Formula	Space group	Theory	Result
La₂RuSr	#164	r2SCAN meta-GGA	unit cell volume 151.9 Å³; number of atoms in the cell 4
Lu2Si2O7	P21/c	r2SCAN meta-GGA	volume of the conventional unit cell 273.0 Å³; number of atoms in the cell 22
N₂PdTi₄	#63	r2SCAN meta-GGA	unit-cell volume 348.6 Å³; number of formula units Z 4
GeMg₄Ni₃	#155	DFT (PBE)	cell volume (hexagonal axes, 48 atoms) 724.8 Å³
β-HgS	#216	r2SCAN0	unit cell volume (8 atoms) 204.4 Å³
WTa2Si2C5	R3m	DFT (PBEsol)	cell volume (hexagonal axes) 366.0 Å³; number of formula units Z 3
CoGe₂Ni	#26	PET-OMat-S (machine-learned potential)	unit cell volume (Z = 2) 107.5 Å³
AgCu₇	#123	PET-OMat-S (machine-learned potential)	unit cell volume 100.6 Å³; number of atoms in the cell 8